Calculated properties

Q: What does r²SCAN give for IrVO5 [C2/c]?
A: The calculated band gap including spin-orbit coupling is 0.00 eV.

Task: estimate the r²SCAN+rVV10 with HSE06 band edges result for substitutional fluorine on the selenium site (F_Se) in Zn2TeSe [R3m] (in the growth that favours it most).
Answer: formation energy with the Fermi level at midgap 1.39 eV

Task: estimate the GLLB-SC result for CsO2Cl [Cmcm] (+3% biaxial strain in the (100) plane, other dimensions held) (remark: doubtful: the differences between the cells may be largely numerical noise or rounding).
Answer: average electron effective mass 1.22 m₀

Task: estimate the GGA-PBEsol result for TiCo2NiSi5 [P3m1].
Answer: E_f -0.6 eV/atom

Q: What does HSE give for Ba4SeSTe2 [Pmm2]?
A: The average volume per atom is 39 Å³ per atom.

Task: estimate the DD-RSH-CAM result for substitutional chromium on the titanium site (Cr_Ti) in Ba2Ti4O9F2 [C2/m] (site 4i at 0.17 0 0.23) (remark: further charges may be stable).
Answer: (+2/+1) charge transition level above the VBM 0.39 eV, (+2/+1) charge transition level below the CBM 5.03 eV, (+1/0) charge transition level above the VBM 1.45 eV, donor ionization energy (+1/0) 3.97 eV, acceptor ionization energy (0/-1) 1.95 eV and (0/-1) charge transition level below the CBM 3.47 eV

Q: What does r²SCAN give for Sc2MnAlC [P4/mmm]?
A: The T_MFA is 1780 K, the bandwidth of spin-wave excitations is 363 meV and the fastest spin-wave speed is 120 km/s.

Task: estimate the r²SCAN result for Sc2CuN [P4/mmm] (spin-orbit: if heavy).
Answer: r2SCAN resistivity of a square wire of width 8 nm at room temperature, including any spin-orbit correction 27.4 μΩ-cm

Q: What does r²SCAN0 give for lutetium disilicate (Lu2Si2O7) [P-31m]?
A: The net magnetization is 0.0 μ_B/atom.

Q: What does r²SCAN+rVV10 give for P-43m Cu3VSe4(110) with a F-43m AlAs(110) overlayer?
A: The ideal work of separation is 0.87 J m-2, the smallest cross-interface atomic separation is 2.30 Å and the interface dipole (ID) is 0.48 eV.

Q: What does r²SCAN give for K2WO2F4 [C2/m]?
A: The E_f is -2.8 eV/atom.

Task: estimate the DFT-LDA result for neutral tin on the nickel site (Sn_Ni) in Y12Ni6Sn [Im-3] (38-atom cell).
Answer: electronic density of states near the Fermi level (within about 0.4 eV) 0.846 states/eV per atom

Q: What does r²SCAN+rVV10 give for KGd2CuSe4 [Cmcm] (remark: without LO-TO splitting)?
A: The maximum zone-center phonon frequency (no LO-TO splitting) is 211 1/cm.

Q: What does GGA-PBEsol give for Au2Si [Fm-3m]?
A: The electronic density of states near the Fermi level (within about 0.2 eV) is 0.362 states/eV per atom, the average Fermi velocity is 11.63 10⁵ m/s, the modulus of rigidity (Hill average) is 31.60 GPa, the Young's modulus (Voigt–Reuss–Hill average) is 88.09 GPa, the c11 is 180.1 GPa and the c12 is 117.7 GPa.

Task: estimate the r²SCAN+rVV10 result for TaSeS [P-3m1].
Answer: bulk modulus B 49 GPa

Q: What does r²SCAN+rVV10 give for PtTe5 [P2/m]?
A: The DOS at the Fermi level is 0.27 per eV per atom.